diffusion Monte Carlo on cohesion (with LDA's fixed nodes) gives chalcopyrite BeSnAs2 in I-42d a DMC atomization energy per atom of 3.42 eV atom⁻¹.
vdW-DF-cx predicts that SrZnGeS<sub>4</sub> in No. 82 has an electron band mass of 0.50 m0.
r2SCAN predicts that TaFeCoSn in No. 216 has an interband ε<sub>2</sub> at 3 eV of 27 and an interband ε<sub>2</sub> at 5 eV of 10.
r2SCAN+U predicts that CsHf2V3O12 in R-3c (temperature: 300) has a largest principal value of the r2SCAN+U BTE lattice thermal conductivity tensor at 300 K of 1.02 W/m·K, a κ<sub>l</sub>,avg (300 K, isotopically pure, BTE, r²SCAN+U) of 0.98 W/m·K, a four-phonon contribution to the total scattering rate of heat-carrying phonons at 300 K (BTE, r2SCAN+U) of 35.7 %, a Λ<sub>50</sub> (r2SCAN+U phonon BTE, 300 K) of 2.0 nm, a BTE-calculated LTC along the a axis at 300 K using r2SCAN+U of 0.96 W/m·K and a b-axis lattice thermal conductivity κ<sub>l</sub> at T = 300 K from Boltzmann transport theory at the r²SCAN+U level of 0.96 W/m·K.
r2SCAN gives Nb<sub>2</sub>F<sub>5</sub> in No. 229 a single-crystal elastic constant C11 of 167 GPa, a single-crystal elastic constant C12 of 28.8 GPa and a single-crystal elastic constant C44 of 22.6 GPa.
HSE06+SOC gives electrons in SiO2 in C2221 a Seebeck coefficient S at T = 900 K and doping concentration 1e+18 cm⁻³ of -559 μV/K, a Seebeck coefficient S at T = 900 K and doping concentration 1e+19 cm⁻³ of -362 μV/K and a Seebeck coefficient S at T = 900 K and doping concentration 1e+20 cm⁻³ of -176 μV/K.
r2SCAN+U shifted to the HSE06 gap predicts that KCo(CO<sub>3</sub>)(PO<sub>4</sub>) in No. 2 has a refractive index in the long-wavelength limit of 2.02, an electronic contribution to the dielectric constant of 4.07, a RI at 589 nm of 2.23, a long-wavelength refractive-index anisotropy of 0.276, a Δn at 589 nm of 0.383 and a threshold energy for direct absorption of 1 per micrometer of 2.55 eV.
PBEsol predicts that Al6BAs7 in R3m (+1.5% biaxial strain in the (0001) plane) (remark: doubtful: the gap is so narrow that the bands may be inverted) has a direction-averaged hole mass m<sub>h</sub> (harmonic mean) of 0.154 m0.